Calculated properties

r²SCAN run on MgNa2Pt3 [P6_3/mmc] finished: conventional cell volume (12 atoms) = 216.2 Å³
PBE run on yttrium trifluoride (YF3) [Pm-3m] finished: conventional cell volume = 83.90 Å³, number of atoms in the cell = 4, volume per atom = 20.97 Å³
r2SCAN+U run on Ra2Cu3O4Cl2 [I4/mmm] finished: conventional cell volume = 458.0 Å³, number of formula units Z = 2, volume per atom = 20.82 Å³
r2SCAN+D4 run on Au3GaTe4 [I-42m] finished: conventional cell volume = 473.3 Å³, number of formula units Z = 2
AM05 run on NaHgCl2 [P4/mmm] finished: conventional cell volume (4 atoms) = 100.6 Å³, volume per atom = 25.14 Å³
r²SCAN run on AsGa8N2P3Sb2 [C2] finished: conventional cell volume = 625.3 Å³, number of atoms in the cell = 32
r2SCAN+rVV10 run on HgI4Nb [C2/m] finished: conventional cell volume (Z = 2) = 440.8 Å³
PET-OMat-S (machine-learned potential) run on InSc2Zr [Pmmm] finished: conventional cell volume (4 atoms) = 92.76 Å³
r²SCAN run on AlGe2Ho2 [Immm] finished: conventional cell volume (10 atoms) = 208.5 Å³
r2SCAN+U run on Cs2FeO3 [Cmcm] finished: conventional cell volume (24 atoms) = 463.7 Å³
r²SCAN run on Sr3Mg3N2Sb2 [Fmmm] finished: conventional cell volume = 890.4 Å³, number of atoms in the cell = 40, volume per atom = 22.26 Å³
r²SCAN run on MgO6Ra2Te [Fm-3m] finished: conventional cell volume = 567.2 Å³, number of formula units Z = 4
PBE run on C3Hf2Ti [P-3m1] finished: conventional cell volume (6 atoms) = 70.71 Å³
r2SCAN+rVV10 run on In2SbTe5 [C2/m] finished: conventional cell volume (Z = 8) = 2046 Å³, volume per atom = 31.97 Å³
r²SCAN run on V9Ir3Si4 [I-42m] finished: conventional cell volume (32 atoms) = 413.1 Å³
r²SCAN run on Cd5S4Se [R3m] finished: conventional cell volume (hexagonal axes) = 781.5 Å³, number of atoms in the cell = 30
rev-vdW-DF2 run on CuSnO2 [P4mm] finished: conventional cell volume = 64.03 Å³, number of formula units Z = 1
r²SCAN run on NiSi2Th3 [Pnma] finished: conventional cell volume = 562.3 Å³, number of atoms in the cell = 24
vdW-DF2 run on boron nitride (BN) [F-43m] finished: conventional cell volume = 48.96 Å³, number of formula units Z = 4
r²SCAN run on Cu2O5Sr3 [Immm] finished: conventional cell volume = 280.4 Å³, number of formula units Z = 2
r2SCAN+rVV10 run on HgP2S6Sr [P312] finished: conventional cell volume = 249.0 Å³, number of atoms in the cell = 10
MACE-MPA-0 (machine-learned potential) run on AsGa2Sb [P3m1] finished: conventional cell volume = 107.4 Å³, number of formula units Z = 1
MACE-MPA-0 (machine-learned potential) run on Nb2S5 [I4/mmm] finished: conventional cell volume = 493.9 Å³, number of atoms in the cell = 14
SevenNet-l3i5+D3(BJ) (machine-learned potential) run on strontium zinc oxide (SrZnO2) [Cmcm] finished: conventional cell volume = 223.4 Å³, number of formula units Z = 4